crystal; space group; case; method; result; observed
thallium magnesium vanadium fluoride Tl2MgVF6; Fm-3m, no. 225; -; r2SCAN+U; site moments (V) 2.30 μB; -
cubic yttrium(III) oxide; Ia-3, no. 206; Al–Zr complex (Al_Y–Zr_Y); r2SCAN; "binding energy (positive if they attract) (Al_Y(+1) + Zr_Y(+1) → Al_Y–Zr_Y(+2)) -0.03 eV; binding energy (positive if they attract) (Al_Y(0) + Zr_Y(+1) → Al_Y–Zr_Y(+1)) 0.16 eV; binding energy (positive if they attract) (Al_Y(0) + Zr_Y(0) → Al_Y–Zr_Y(0)) 0.22 eV; binding energy (positive if they attract) (Al_Y(-1) + Zr_Y(0) → Al_Y–Zr_Y(-1)) 0.19 eV"; -
I4/mmm Sr2TiO4(001) on F-43m ZnS(100); -; -; r2SCAN+rVV10 with HSE06 band edges; "valence offset (film less substrate) -1.14 eV; conduction offset (film less substrate) -1.01 eV"; -
magnesium indate; Cm, no. 8; -; r2SCAN; "energy above hull 35 meV/atom; cohesive energy 4.69 eV/atom; density 6.01 g/cm³"; -
Ru2Co2NiAl5 intermetallic; Amm2, no. 38; (010) slab, 8.1 Å slab; r2SCAN+rVV10; net magnetic moment 0.14 μB/atom; -
K7Nb(SO4)6; R-3, no. 148; -; r2SCAN; calculated band gap 3.41 eV; -
MoRuCu intermetallic; I4mm, no. 107; -; r2SCAN; formation energy 0.16 eV/atom; -
zirconium orthosilicate; I41/amd, no. 141; -; HSE06; bulk modulus 228 GPa; "bulk modulus 227 GPa (zircon, single crystal, 298 K, assumed K' of 6.5; data considered anomalous, high-pressure X-ray diffraction)"
Nb5Ag intermetallic; Cmmm, no. 65; -; r2SCAN; "interband ε2 (0.5 eV) 100; interband ε2 (0.75 eV) 74; interband ε2 (1 eV) 63; interband ε2 (1.25 eV) 49; interband ε2 (1.5 eV) 39; interband ε2 (2 eV) 28"; -
Fe5Co6Al intermetallic; Immm, no. 71; (001) slab, 6.0 Å slab; PBEsol; work function 5.00 eV; -
lanthanum indium tin nitride La4InSnN; Cmcm, no. 63; -; r2SCAN; "elastic constant (C44) 18.6 GPa; elastic constant (C55) 38.8 GPa; elastic constant (C66) 21.4 GPa"; -
C14H16N4S2Si; P-1, no. 2; -; r2SCAN+rVV10; "energy above hull 235 meV/atom; cohesive energy 4.80 eV/atom; density 1.45 g/cm³"; -
NaGaTe2; P-4m2; +0.5% biaxial strain in the (001) plane; PBEsol; "median energy of the optical transitions 4.006 eV; energy relative to the unstrained cell 0.170 meV/atom; mean in-plane stress, positive in tension 0.238 GPa"; -
Mo2SSeTe2; Cm, no. 8; 2D sheet, number of layers: 3; HSE06+D3; cleavage energy 0.36 J/m2; -
barium vanadium selenide Ba2VSe4; P21/m, no. 11; -; r2SCAN+rVV10; "mean Bader basin volume (Ba) 27.6 Å³; mean Bader basin volume (V) 11.2 Å³; mean Bader basin volume (Se) 36.1 Å³"; -
FrSb2Se4; P-1, no. 2; -; r2SCAN+rVV10; "calculated least direct gap 1.57 eV; calculated band gap with spin-orbit coupling 1.19 eV; calculated least direct gap with spin-orbit coupling 1.53 eV"; -